Formula; Space group; Functional; Result
GdCr3(BO3)4; R32; r²SCAN+U; magnetization M 0.8 μB per atom
ZrPt2Zn3; P6/mmm; DFT (r2SCAN); "absorptive part of the interband relative permittivity at 3 eV 10; absorptive part of the interband relative permittivity at 5 eV 9.3"